Compound; Symmetry; System; Functional; Remark; Result
Ag3AsCa2O6; No. 12; valence-band holes; r²SCAN with spin–orbit coupling; -; highest power factor normalised by the relaxation time at room temperature with a Seebeck coefficient of magnitude no less than 100 microvolts per K 12 ×10¹⁰ W/(m K² s)
CaCuSe3Y; No. 63; valence-band holes; r²SCAN with spin–orbit coupling; -; "maximum S²σ/τ at room temperature 6.6 ×10¹⁰ W/(m K² s); maximum S²σ/τ at 600 K 19 ×10¹⁰ W/(m K² s); maximum S²σ/τ at 900 K 30 ×10¹⁰ W/(m K² s)"
double perovskite Ba2MgO6Te; -; electron transport; r²SCAN with spin–orbit coupling; -; "maximum S²σ/τ at room temperature 2.5 ×10¹⁰ W/(m K² s); maximum S²σ/τ at 600 K 6.9 ×10¹⁰ W/(m K² s); maximum S²σ/τ at 900 K 12 ×10¹⁰ W/(m K² s)"
scheelite-type BiF4Li; -; valence-band holes; HSE06 with spin–orbit coupling; -; "maximum S²σ/τ at room temperature 9.0 ×10¹⁰ W/(m K² s); maximum S²σ/τ at 600 K 20 ×10¹⁰ W/(m K² s); maximum S²σ/τ at 900 K 25 ×10¹⁰ W/(m K² s)"
BaS6Sr5; No. 12; valence-band holes; HSE06 with spin–orbit coupling; -; "maximum S²σ/τ at room temperature 13 ×10¹⁰ W/(m K² s); maximum S²σ/τ at 600 K 37 ×10¹⁰ W/(m K² s); maximum S²σ/τ at 900 K 54 ×10¹⁰ W/(m K² s)"
Ba3Lu2O6; No. 139; valence-band holes; r²SCAN with spin–orbit coupling; -; "maximum S²σ/τ at room temperature 10 ×10¹⁰ W/(m K² s); maximum S²σ/τ at 600 K 23 ×10¹⁰ W/(m K² s); maximum S²σ/τ at 900 K 31 ×10¹⁰ W/(m K² s)"
ordered In0.5Al0.5P; No. 115; valence-band holes; HSE06 with spin–orbit coupling; -; "maximum S²σ/τ at room temperature 11 ×10¹⁰ W/(m K² s); maximum S²σ/τ at 600 K 39 ×10¹⁰ W/(m K² s); maximum S²σ/τ at 900 K 76 ×10¹⁰ W/(m K² s)"
geikielite (MgO3Ti); -; electron transport; HSE06 with spin–orbit coupling; -; "maximum S²σ/τ at room temperature 30 ×10¹⁰ W/(m K² s); maximum S²σ/τ at 600 K 37 ×10¹⁰ W/(m K² s); maximum S²σ/τ at 900 K 38 ×10¹⁰ W/(m K² s)"
Cu2GeS2Te2Zn; No. 5; valence-band holes; r²SCAN with spin–orbit coupling; The undoped crystal's own electrons and holes change the coefficient by 10 μV/K or more up to 10¹⁹ per cm³ at 600 K and up to 10²⁰ at 900 K, and the second set's often at heavier doping and lower temperature too. Those values, of which some even have their sign reversed, hang on the gap, and on giving electrons and holes the same relaxation time. r2SCAN usually makes a gap too narrow. HSE06 gives these bands a gap of 0.93 eV; "maximum S²σ/τ at room temperature 13 ×10¹⁰ W/(m K² s); maximum S²σ/τ at 600 K 41 ×10¹⁰ W/(m K² s); maximum S²σ/τ at 900 K 67 ×10¹⁰ W/(m K² s)"
Sr5Bi2O2; P4/mmm; electrons; HSE06 with spin–orbit coupling; -; "maximum S²σ/τ at room temperature 3.5 ×10¹⁰ W/(m K² s); maximum S²σ/τ at 600 K 8.4 ×10¹⁰ W/(m K² s); maximum S²σ/τ at 900 K 14 ×10¹⁰ W/(m K² s)"
AlGaSe3TeZn; No. 1; valence-band holes; HSE06 with spin–orbit coupling; -; "maximum S²σ/τ at room temperature 9.9 ×10¹⁰ W/(m K² s); maximum S²σ/τ at 600 K 29 ×10¹⁰ W/(m K² s); maximum S²σ/τ at 900 K 46 ×10¹⁰ W/(m K² s)"
S; No. 154; valence-band holes; HSE06 with spin–orbit coupling; -; "maximum S²σ/τ at room temperature 13 ×10¹⁰ W/(m K² s); maximum S²σ/τ at 600 K 24 ×10¹⁰ W/(m K² s); maximum S²σ/τ at 900 K 31 ×10¹⁰ W/(m K² s)"
2H-Te2W; No. 194; electron transport; r²SCAN with spin–orbit coupling; The undoped crystal's own electrons and holes change the coefficient by 10 μV/K or more up to 10¹⁹ per cm³ at 900 K, and the second set's often at heavier doping and lower temperature too. Those values hang on the gap, and on giving electrons and holes the same relaxation time. r2SCAN usually makes a gap too narrow. HSE06 gives these bands a gap of 0.98 eV; "maximum S²σ/τ at room temperature 27 ×10¹⁰ W/(m K² s); maximum S²σ/τ at 600 K 62 ×10¹⁰ W/(m K² s); maximum S²σ/τ at 900 K 84 ×10¹⁰ W/(m K² s)"
B5Ba2LiO10; No. 11; electron transport; r²SCAN with spin–orbit coupling; -; "maximum S²σ/τ at room temperature 3.6 ×10¹⁰ W/(m K² s); maximum S²σ/τ at 600 K 10 ×10¹⁰ W/(m K² s); maximum S²σ/τ at 900 K 18 ×10¹⁰ W/(m K² s)"
HfO6Se2; No. 14; electron transport; r²SCAN with spin–orbit coupling; -; "maximum S²σ/τ at 600 K 23 ×10¹⁰ W/(m K² s); maximum S²σ/τ at 900 K 32 ×10¹⁰ W/(m K² s)"
MgSSeZn; No. 156; valence-band holes; HSE06 with spin–orbit coupling; -; highest power factor normalised by the relaxation time at 600 K with a Seebeck coefficient of magnitude no less than 100 microvolts per K 16 ×10¹⁰ W/(m K² s)
Cl2FTb; No. 15; valence-band holes; r²SCAN with spin–orbit coupling; -; "maximum S²σ/τ at room temperature 21 ×10¹⁰ W/(m K² s); maximum S²σ/τ at 600 K 36 ×10¹⁰ W/(m K² s); maximum S²σ/τ at 900 K 45 ×10¹⁰ W/(m K² s)"
Au2BaP4; No. 70; valence-band holes; HSE06 with spin–orbit coupling; -; "maximum S²σ/τ at room temperature 18 ×10¹⁰ W/(m K² s); maximum S²σ/τ at 600 K 35 ×10¹⁰ W/(m K² s); maximum S²σ/τ at 900 K 52 ×10¹⁰ W/(m K² s)"
HfMg6O8; No. 225; electron transport; HSE06 with spin–orbit coupling; -; "maximum S²σ/τ at room temperature 2.5 ×10¹⁰ W/(m K² s); maximum S²σ/τ at 600 K 7.0 ×10¹⁰ W/(m K² s); maximum S²σ/τ at 900 K 13 ×10¹⁰ W/(m K² s)"
ordered ZnSe0.75S0.25; No. 160; valence-band holes; HSE06 with spin–orbit coupling; -; maximum S²σ/τ at room temperature 3.7 ×10¹⁰ W/(m K² s)
Ag2CdSnTe3S; Cm; electrons; HSE06 with spin–orbit coupling; -; "maximum S²σ/τ at room temperature 2.7 ×10¹⁰ W/(m K² s); maximum S²σ/τ at 600 K 9.5 ×10¹⁰ W/(m K² s); maximum S²σ/τ at 900 K 18 ×10¹⁰ W/(m K² s)"
BeF4Sr; No. 14; valence-band holes; r²SCAN with spin–orbit coupling; The holes are so heavy that they may hop rather than move in bands, which the calculation assumes; "maximum S²σ/τ at room temperature 9.7 ×10¹⁰ W/(m K² s); maximum S²σ/τ at 600 K 11 ×10¹⁰ W/(m K² s); maximum S²σ/τ at 900 K 10 ×10¹⁰ W/(m K² s)"
Sr4Bi2O; P21/m; holes; HSE06 with spin–orbit coupling; -; "maximum S²σ/τ at room temperature 2.9 ×10¹⁰ W/(m K² s); maximum S²σ/τ at 600 K 9.3 ×10¹⁰ W/(m K² s); maximum S²σ/τ at 900 K 15 ×10¹⁰ W/(m K² s)"
HfMgO6Sc2; No. 146; electron transport; HSE06 with spin–orbit coupling; -; "maximum S²σ/τ at room temperature 35 ×10¹⁰ W/(m K² s); maximum S²σ/τ at 600 K 54 ×10¹⁰ W/(m K² s); maximum S²σ/τ at 900 K 62 ×10¹⁰ W/(m K² s)"